DFT results

crystal	space group	functional	result
GaLaO6Te	No. 163	DFT-r2SCAN	quadrupole coupling size (Ga) 6.30 MHz; highest NQR line (Ga) 3.15 MHz; field gradient Vzz (Te) 1.82 ×10²¹ V/m²; field gradient's asymmetry (Te) 0.00; field gradient Vzz (O) 9.71 ×10²¹ V/m²; field gradient's asymmetry (O) 0.60
Cs2MgPo2	No. 72	r2SCAN+rVV10	quadrupole coupling size (Mg) 1.67 MHz; highest NQR line (Mg) 0.479 MHz; field gradient Vzz (Po) -22.9 ×10²¹ V/m²; field gradient's asymmetry (Po) 0.17
ReSiTa	No. 189	DFT-r2SCAN	quadrupole coupling size (Re) 796 MHz; highest NQR line (Re) 235 MHz
BaCu2Ga3	No. 191	DFT-r2SCAN	quadrupole coupling size (Cu) 7.00 MHz; highest NQR line (Cu) 3.50 MHz; field gradient Vzz (Ga) -4.67 ×10²¹ V/m²; field gradient's asymmetry (Ga) 0.26; quadrupole coupling size (Ga) 19.3 MHz; highest NQR line (Ga) 9.76 MHz
Hf3RhCu2Al3	P-62m	DFT-r2SCAN	quadrupole coupling size (Al) 3.96 MHz; highest NQR line (Al) 1.17 MHz
Ta2CoNi6	C2/m	DFT-r2SCAN	quadrupole coupling size (Co) 29.8 MHz; highest NQR line (Co) 6.01 MHz
AsCa4NSe	No. 107	DFT-r2SCAN	quadrupole coupling size (N) 1.01 MHz; highest NQR line (N) 0.754 MHz; field gradient Vzz (Se) -5.71 ×10²¹ V/m²; field gradient's asymmetry (Se) 0.00
CsF7HI	No. 2	DFT-r2SCAN	quadrupole coupling size (H) 0.140 MHz; highest NQR line (H) 0.106 MHz; field gradient Vzz (I) -31.8 ×10²¹ V/m²; field gradient's asymmetry (I) 0.05; quadrupole coupling size (I) 530 MHz; highest NQR line (I) 159 MHz
Ag3AsCl2F6	No. 12	DFT-r2SCAN	quadrupole coupling size (Cl) 15.5 MHz; highest NQR line (Cl) 8.13 MHz
CsMnS3Zr	No. 63	r2SCAN+rVV10	quadrupole coupling size (Mn) 31.7 MHz; highest NQR line (Mn) 9.43 MHz; field gradient Vzz (Zr) 2.27 ×10²¹ V/m²; field gradient's asymmetry (Zr) 0.33; quadrupole coupling size (Zr) 9.64 MHz; highest NQR line (Zr) 2.83 MHz
Al3CuHfRh2Zr2	No. 38	DFT-r2SCAN	quadrupole coupling size (Cu) 20.9 MHz; highest NQR line (Cu) 10.4 MHz
As3La8NS3	No. 166	r2SCAN+rVV10	quadrupole coupling size (N) 0.032 MHz; highest NQR line (N) 0.024 MHz; field gradient Vzz (S) -0.90 ×10²¹ V/m²; field gradient's asymmetry (S) 0.31; quadrupole coupling size (S) 1.51 MHz; highest NQR line (S) 0.768 MHz
CuHfS3Sn	No. 51	r2SCAN+rVV10	quadrupole coupling size (Hf) 583 MHz; highest NQR line (Hf) 124 MHz; field gradient Vzz (Sn) -27.0 ×10²¹ V/m²; field gradient's asymmetry (Sn) 0.14
AgGe2LaMg	No. 119	DFT-r2SCAN	quadrupole coupling size (Mg) 3.59 MHz; highest NQR line (Mg) 1.08 MHz; field gradient Vzz (Ag) -2.80 ×10²¹ V/m²; field gradient's asymmetry (Ag) 0.00; field gradient Vzz (Ge) 10.2 ×10²¹ V/m²; field gradient's asymmetry (Ge) 0.65
CaCoGa3	No. 12	DFT-r2SCAN	quadrupole coupling size (Co) 14.1 MHz; highest NQR line (Co) 2.96 MHz
Ti10In3Sb3	P-62m	DFT-r2SCAN	quadrupole coupling size (Sb) 142 MHz; highest NQR line (Sb) 38.5 MHz